DFT results

Crystal & Symmetry & Method & Result \\
\hline
Ca2HgN & Cmcm & r2SCAN+rVV10 & volume of the conventional unit cell 335.2 Å³; number of formula units Z 4 \\
NaCuMnF6 & P42nm & PBE+U & volume of the conventional unit cell (18 atoms) 236.9 Å³; volume per atom 13.16 Å³ \\
InGa2AlP4 & P-42m & PET-MAD-S 1.6 (machine-learned potential) & volume of the conventional unit cell (8 atoms) 172.8 Å³ \\
hexagonal elpasolite Cs2NaGaF6 & - & r²SCAN & volume of the conventional unit cell (hexagonal axes, Z = 6) 1013 Å³ \\
MgSe & Cm & r²SCAN & volume of the conventional unit cell 315.6 Å³; number of formula units Z 6 \\
Bi2CuFeO6 & R3 & r2SCAN+U+rVV10 & volume of the conventional unit cell (hexagonal axes, Z = 3) 357.6 Å³ \\
Be5Zr & P6/mmm & r²SCAN & volume of the conventional unit cell (Z = 1) 62.44 Å³ \\
Pb2Hg3Te5 & I-4m2 & r²SCAN & volume of the conventional unit cell (Z = 2) 807.0 Å³; volume per atom 40.35 Å³ \\
K2Cu3RhF12 & C2 & r²SCAN & volume of the conventional unit cell 545.4 Å³; number of formula units Z 2 \\
TiTaWGa & F-43m & GGA-PBEsol & volume of the conventional unit cell (16 atoms) 254.0 Å³ \\
Ti5Cu4Al & P4/mmm & r2SCAN+rVV10 & volume of the conventional unit cell 143.5 Å³; number of atoms in the cell 10 \\
A-site-ordered perovskite TbCu3Fe4O12 & - & r2SCAN+U & volume of the conventional unit cell (Z = 2) 399.6 Å³ \\
IrOF2 & Pca21 & r2SCAN+rVV10 & volume of the conventional unit cell 180.0 Å³; number of atoms in the cell 16 \\
Mg2LaPd & Cmcm & SevenNet-l3i5 (machine-learned potential) & volume of the conventional unit cell 383.1 Å³; number of formula units Z 4 \\
MoSSe & P3m1 & PET-OMat-S+D3(BJ) (machine-learned potential) & volume of the conventional unit cell (Z = 4) 222.3 Å³ \\
AuSnBi & R-3m & rVV10 & volume of the conventional unit cell (hexagonal axes, 18 atoms) 539.7 Å³ \\
Ba3Pb4Te5Se2 & R-3m & r2SCAN+rVV10 & volume of the conventional unit cell (hexagonal axes) 1510 Å³; number of atoms in the cell 42 \\
YbMoO4Cl & P-1 & r²SCAN & volume of the conventional unit cell (14 atoms) 236.7 Å³ \\
TiMo5 & P-3m1 & r²SCAN & volume of the conventional unit cell (Z = 1) 93.49 Å³ \\
CaMg2Bi2 & Fmmm & PET-OMAD-S (machine-learned potential) & volume of the conventional unit cell 578.4 Å³; number of atoms in the cell 20; volume per atom 28.92 Å³ \\
Zr2TaC2N & P3m1 & SevenNet-0 (machine-learned potential) & volume of the conventional unit cell (6 atoms) 73.67 Å³; volume per atom 12.28 Å³ \\
LaAg2 & P6/mmm & rev-vdW-DF2 & volume of the conventional unit cell 74.02 Å³; number of formula units Z 1; volume per atom 24.67 Å³ \\
MgCd3Se3Te & P3m1 & r²SCAN & volume of the conventional unit cell (8 atoms) 238.0 Å³; volume per atom 29.75 Å³ \\
Au7Ni2 & P-31m & r²SCAN & volume of the conventional unit cell 144.8 Å³; number of atoms in the cell 9; volume per atom 16.09 Å³ \\